First-principles data

r2SCAN+rVV10 run on C₈H₁₆Cl₅NbO₂ (space group P1̄) finished: nearest neighbours (H–C) = 1.08 Å, nearest neighbours (C–O) = 1.30 Å, nearest neighbours (C–C) = 1.37 Å, nearest neighbours (Nb–O) = 1.84 Å, nearest neighbours (Nb–Cl) = 2.36 Å
r²SCAN run on YV6Ge6 (space group Immm) finished: nearest neighbours (V–Ge) = 2.56 Å, nearest neighbours (Ge–Ge) = 2.65 Å, nearest neighbours (Y–Ge) = 2.88 Å
r2SCAN+rVV10 run on Cs₂As₃ (space group Fmmm) finished: nearest neighbours (As–As) = 2.38 Å, nearest neighbours (Cs–As) = 3.71 Å
r2SCAN+rVV10 run on C16H24Br2O8 (space group P-1) finished: nearest neighbours (H–O) = 0.98 Å, nearest neighbours (C–H) = 1.09 Å, nearest neighbours (C–O) = 1.22 Å, nearest neighbours (C–C) = 1.39 Å, nearest neighbours (C–Br) = 1.89 Å
r²SCAN run on Pt₈Ag (space group I4/mmm) finished: nearest neighbours (Pt–Ag) = 2.79 Å, nearest neighbours (Pt–Pt) = 2.79 Å
r2SCAN+rVV10 run on CdSbP (space group C2) finished: nearest neighbours (P–P) = 2.21 Å, nearest neighbours (Sb–P) = 2.54 Å, nearest neighbours (Cd–P) = 2.62 Å
r²SCAN run on Cu₃Cr₄Ti₂Se₁₂ (space group C2/c) finished: nearest neighbours (Cu–Se) = 2.36 Å, nearest neighbours (Cr–Se) = 2.53 Å, nearest neighbours (Ti–Se) = 2.55 Å
r²SCAN run on Ru₂AlSi (space group P4/mmm) finished: nearest neighbours (Ru–Al) = 2.54 Å, nearest neighbours (Ru–Si) = 2.54 Å
r²SCAN run on AgIn₈ (space group I4/mmm) finished: nearest neighbours (In–In) = 3.16 Å, nearest neighbours (Ag–In) = 3.22 Å
r2SCAN+rVV10 run on Bi2Sn4Se7 (space group C2/m) finished: nearest neighbours (Sn–Se) = 2.81 Å, nearest neighbours (Bi–Se) = 2.91 Å
r2SCAN+rVV10 run on C₄H₁₆Br₃CeO₄ (space group P1̄) finished: nearest neighbours (H–O) = 0.98 Å, nearest neighbours (H–C) = 1.08 Å, nearest neighbours (H–Br) = 2.28 Å, nearest neighbours (Ce–O) = 2.48 Å
r2SCAN+U run on KMoO(PO₄)Cl (space group P4/nmm) finished: nearest neighbours (P–O) = 1.54 Å, nearest neighbours (Mo–O) = 1.66 Å, nearest neighbours (Mo–Cl) = 2.61 Å, nearest neighbours (K–O) = 2.99 Å
r²SCAN run on Mg₃MoO₆ (space group R3̄) finished: nearest neighbours (Mo–O) = 1.91 Å, nearest neighbours (Mg–O) = 2.01 Å
r²SCAN run on Sc2Cu2Al (space group P4/mbm) finished: nearest neighbours (Cu–Cu) = 2.50 Å, nearest neighbours (Sc–Cu) = 2.65 Å, nearest neighbours (Cu–Al) = 2.76 Å
r²SCAN run on La₆Pd₂O (space group P2₁/c) finished: nearest neighbours (La–O) = 2.57 Å, nearest neighbours (La–Pd) = 2.94 Å
r2SCAN+rVV10 run on Ba₆BiSb₂P (space group P2₁/c) finished: nearest neighbours (Ba–P) = 3.13 Å, nearest neighbours (Ba–Bi) = 3.41 Å, nearest neighbours (Ba–Sb) = 3.45 Å
r2SCAN+U run on Mg2CrV3O8 (space group R-3) finished: nearest neighbours (Mg–O) = 1.96 Å, nearest neighbours (Cr–O) = 2.00 Å, nearest neighbours (V–O) = 2.00 Å
r2SCAN+rVV10 run on Hg₃MnS₄ (space group Pmn2₁) finished: nearest neighbours (Mn–S) = 2.39 Å, nearest neighbours (Hg–S) = 2.55 Å
r²SCAN run on Mg₂Zn (space group I4/mcm) finished: nearest neighbours (Zn–Zn) = 2.60 Å, nearest neighbours (Mg–Zn) = 2.83 Å
r²SCAN run on Ac₂CuGaO₆ (space group P4/mmm) finished: nearest neighbours (Cu–O) = 1.95 Å, nearest neighbours (Ga–O) = 1.97 Å, nearest neighbours (Ac–O) = 2.75 Å
r²SCAN run on Sc₉Mg₃O₂ (space group P3̄m1) finished: nearest neighbours (Sc–O) = 2.23 Å, nearest neighbours (Sc–Mg) = 3.18 Å
r2SCAN+rVV10 run on C₂H₁₈MgN₂O₁₂S₂ (space group P1̄) finished: nearest neighbours (H–O) = 0.98 Å, nearest neighbours (N–H) = 1.03 Å, nearest neighbours (H–C) = 1.09 Å, nearest neighbours (S–O) = 1.47 Å, nearest neighbours (Mg–O) = 2.07 Å
r²SCAN run on Pd₃Ag (space group I4/mmm) finished: nearest neighbours (Pd–Ag) = 2.78 Å, nearest neighbours (Pd–Pd) = 2.78 Å
r²SCAN run on Sr₂EuRhO₆ (space group P2₁/c) finished: nearest neighbours (Rh–O) = 1.94 Å, nearest neighbours (Eu–O) = 2.24 Å, nearest neighbours (Sr–O) = 2.52 Å